First-principles data

* monoclinic K2ScBiTe4 (space group P2/m): AM05 conventional cell volume 274.6 Å³, number of atoms in the cell 8, volume per atom 34.32 Å³
* LuO (space group P-3m1): r2SCAN conventional cell volume 69.20 Å³, number of atoms in the cell 4
* monoclinic C26H28N4O2 (space group P21/c): HSE06+D3(BJ) (remark: doubtful: the cell isn't fully relaxed) conventional cell volume 1086 Å³, number of formula units Z 2, volume per atom 9.051 Å³
* tetragonal ordered InAs0.5Sb0.5 (space group P-4m2): PET-OMAD-S+D3(BJ) (machine-learned potential) conventional cell volume 121.1 Å³, number of atoms in the cell 4
* Ga4PAs3 (space group P3m1): PBE+D4 conventional cell volume (8 atoms) 177.9 Å³, volume per atom 22.24 Å³
* cubic Li2BaCaH6 (space group Fm-3m): PBEsol conventional cell volume (40 atoms) 432.9 Å³, volume per atom 10.82 Å³
* rhombohedral Sn2TeBr2 (space group R-3m): HSE06+D3 conventional cell volume (hexagonal axes) 480.3 Å³, number of formula units Z 3
* cubic PdIn (space group P213): HSE06 conventional cell volume (8 atoms) 143.2 Å³, volume per atom 17.89 Å³
* Pd5NiGe4 (space group Pm): PBEsol conventional cell volume (Z = 1) 151.6 Å³
* triclinic V3Se5 (space group P-1): r2SCAN+rVV10 conventional cell volume 320.5 Å³, number of formula units Z 2
* monoclinic BaMg11Au (space group C2/m): r2SCAN conventional cell volume 627.9 Å³, number of formula units Z 2
* ferroelectric lithium metatantalate: PET-MAD-S 1.6 (machine-learned potential) conventional cell volume (hexagonal axes) 314.2 Å³, number of formula units Z 6
* rhombohedral ordered BaSe0.5Te0.5 (space group R-3m): PBEsol conventional cell volume (hexagonal axes) 460.1 Å³, number of atoms in the cell 12, volume per atom 38.34 Å³
* orthorhombic TaMoIrPt (space group Pmmm): r2SCAN+SOC conventional cell volume 61.54 Å³, number of formula units Z 1
* trigonal Pt7Pd2 (space group P-31m): PET-OMat-S (machine-learned potential) conventional cell volume 139.7 Å³, number of atoms in the cell 9, volume per atom 15.52 Å³
* CsKGeCl6 (space group F-43m): PBEsol conventional cell volume (Z = 4) 997.5 Å³
* trigonal Ba3Nb2TiO9 (space group P-3m1): PBEsol conventional cell volume (Z = 1) 197.8 Å³
* monoclinic Hf4ZrS8Te2 (space group C2/m): HSE06+D3 conventional cell volume (30 atoms) 758.7 Å³
* orthorhombic ordered Mg0.6Zn0.4 (space group Immm): HSE06 conventional cell volume (10 atoms) 197.3 Å³
* orthorhombic Y2BiO2 (space group Cmce): r2SCAN+rVV10 conventional cell volume 801.2 Å³, number of formula units Z 8
* cubic BeCoNiGe (space group F-43m): PBEsol conventional cell volume (16 atoms) 165.5 Å³
* monoclinic ScIn5Y2N8 (space group Pm): PET-OMat-S (machine-learned potential) conventional cell volume 212.7 Å³, number of formula units Z 1
* tetragonal MgGeAs2 (magnesium germanium diarsenide) (space group I-42d): PBE conventional cell volume (Z = 4) 414.2 Å³
* PtSbSe (space group Pmn21): BEEF-vdW conventional cell volume 141.6 Å³, number of atoms in the cell 6